First-principles data

monoclinic SnGe2S6 [C2/c] / DFT (PBEsol) / electron effective mass: 0.38 mₑ
monoclinic La4SiSbS2 [P2/m] / r2SCAN+rVV10 / DOS(EF) (with SOC): 0.30 per eV per atom